Calculated properties

Cs2Zr7CCl18 in R-3 was studied in r²SCAN+rVV10, where its cell volume per atom equals 24.5 Å3/atom.

Y$_{3}$PtZn$_{3}$Si$_{2}$ in P-62m was studied in r²SCAN+D3(BJ)-ATM, where its cell volume per atom equals 19.0 Å3/atom.

TiW in P2$_{1}$/m was studied in r²SCAN, where its cell volume per atom equals 16.1 Å3/atom.

Sn$_{2}$PtTe$_{6}$ in P-3m1 (-3.6% biaxial strain in the (10-10) plane) was studied in rev-vdW-DF2, where its cell volume per atom equals 28.1 Å3/atom.

DyRuNi in Imma was studied in PET-OMat-S (machine-learned potential), where its cell volume per atom equals 16.5 Å3/atom.

Within r²SCAN, AcRhH6 in R-3m is found to have a cell volume per atom of 10.1 Å3/atom.

Within r²SCAN+rVV10, AgCuPbSiTe$_{4}$ in I-4 is found to have a cell volume per atom of 30.9 Å3/atom.

KMnICl2 in P21/m was studied in r²SCAN+U+rVV10, where its cell volume per atom equals 31.8 Å3/atom.